DFT results

1. barium oxide (BaO) (space group P6₃/mmc, hexagonal): M06-SX conventional cell volume (4 atoms) 101.3 Å³
2. ordered In₀.₂Ga₀.₄Al₀.₄P (space group Cm, monoclinic): MACE-MPA-0 (machine-learned potential) conventional cell volume 438.2 Å³, number of atoms in the cell 20
3. Li₂BiInS₄ (space group P2/c, monoclinic): DFT-r2SCAN conventional cell volume 324.6 Å³, number of formula units Z 2
4. chalcopyrite-type zinc tin phosphide: DFT-r2SCAN conventional cell volume 361.6 Å³, number of atoms in the cell 16
5. NaCl-type calcium telluride: DFT-PBEsol conventional cell volume (Z = 4) 250.0 Å³
6. YIrAl2 (space group Cmcm): DFT (LDA) conventional cell volume 289.5 Å³, number of formula units Z 4
7. NaBa₄YIr₂O₁₂ (space group R-3m, rhombohedral): DFT-r2SCAN conventional cell volume (hexagonal axes, 60 atoms) 868.2 Å³
8. CaZn₂Ga₄ (space group I4/mmm, tetragonal): DFT-HSE06 conventional cell volume 264.9 Å³, number of formula units Z 2
9. Au₂Pt (space group Immm, orthorhombic): DFT-PBEsol conventional cell volume (Z = 2) 97.71 Å³, volume per atom 16.29 Å³
10. ZrPtGe (space group Pnma, orthorhombic): r²SCAN+D4 conventional cell volume (Z = 4) 204.1 Å³
11. ScSF (space group I4/m, tetragonal): DFT-r2SCAN conventional cell volume 426.7 Å³, number of atoms in the cell 24
12. LuIrBe₄ (space group F-43m, cubic): DFT-r2SCAN conventional cell volume (24 atoms) 273.1 Å³, volume per atom 11.38 Å³
13. TiZr₂SiO₈ (space group Cmm2, orthorhombic): DFT-PBE conventional cell volume (24 atoms) 267.4 Å³
14. Mg₂CuPt₃Zn₆ (space group Imm2, orthorhombic): DFT-PBEsol conventional cell volume (Z = 2) 374.5 Å³
15. Mg₂PdIn (space group P4/mmm, tetragonal): PET-OMat-S (machine-learned potential) conventional cell volume (4 atoms) 75.76 Å³
16. Ni3RuSi4 (space group Pm): DFT-r2SCAN conventional cell volume 98.56 Å³, number of atoms in the cell 8
17. AlLaZnIn₂ (space group I4mm, tetragonal): DFT-HSE06 conventional cell volume 233.7 Å³, number of atoms in the cell 10
18. ordered In₀.₅Ga₀.₅Te (space group I4/mcm, tetragonal): DFT-PBEsol conventional cell volume 455.9 Å³, number of atoms in the cell 16
19. NdIr₂Ge₂ (space group P4/nmm, tetragonal): DFT-r2SCAN conventional cell volume 182.7 Å³, number of atoms in the cell 10
20. BaNi3Ga2 (space group P-1): DFT-r2SCAN conventional cell volume 222.7 Å³, number of formula units Z 2
21. ordered NaW₁.₅Mo₁.₅S₃ (space group P-6, hexagonal): DFT-r2SCAN conventional cell volume (14 atoms) 274.4 Å³
22. NiFeF6 (space group P21/c): r²SCAN+U conventional cell volume (Z = 2) 190.6 Å³
23. AgSe₃ (space group P4/mmm, tetragonal): PET-OMAD-S (machine-learned potential) conventional cell volume 87.26 Å³, number of atoms in the cell 4
24. GaS (space group C2/m): r²SCAN+rVV10 conventional cell volume 522.2 Å³, number of atoms in the cell 24
25. indium nitride (InN) (space group P6₃/mmc, hexagonal): PET-OMAD-S (machine-learned potential) conventional cell volume 51.89 Å³, number of atoms in the cell 4
26. AlSbSeCl₄ (space group I-4, tetragonal): r²SCAN+rVV10 conventional cell volume (56 atoms) 1545 Å³
27. SrPdCuZn (space group R3m): DFT-PBEsol conventional cell volume (hexagonal axes, 12 atoms) 250.2 Å³
28. Ir₂CoNi (space group I-4m2, tetragonal): DFT-PBEsol conventional cell volume (8 atoms) 97.24 Å³
29. ZrRu2N3 (space group I4/mmm): MACE-MPA-0 (machine-learned potential) conventional cell volume 135.4 Å³, number of formula units Z 2, volume per atom 11.28 Å³
30. Ba₄PoTe₃ (space group Pm-3m, cubic): r²SCAN+D3(BJ) conventional cell volume (Z = 1) 351.1 Å³
31. SrMg₂Au (space group Cmcm, orthorhombic): MACE-MPA-0 (machine-learned potential) conventional cell volume (Z = 4) 426.5 Å³, volume per atom 26.66 Å³
32. TiNbSi₄ (space group F222, orthorhombic): rev-vdW-DF2 conventional cell volume (24 atoms) 349.1 Å³